Simulation summary

Task: estimate the AFQMC on cohesion (against r²SCAN) result for LiBe2AlO4 in I-4, tetragonal.
Answer: auxiliary-field quantum Monte Carlo correction to the cohesive energy -0.04 eV atom⁻¹

Task: estimate the r2SCAN meta-GGA result for Fe2CoAl in F-43m, cubic.
Answer: K_0 167 GPa

Q: What does r2SCAN meta-GGA give for Zr6ZnGa in P4/mmm, tetragonal?
A: The interband ε_2 at 0.5 eV is 66, the interband ε_2 at 0.75 eV is 61, the interband ε_2 at 1 eV is 53, the interband ε_2 at 1.25 eV is 43, the interband ε_2 at 1.5 eV is 35 and the interband ε_2 at 2 eV is 23.

Task: estimate the DD-r²SCANH result for SrYCuS3 in P2_1/m, monoclinic.
Answer: theoretical maximum gap around the Fermi energy 2.104 eV and theoretical highest occupied to lowest unoccupied eigenvalue gap 2.104 eV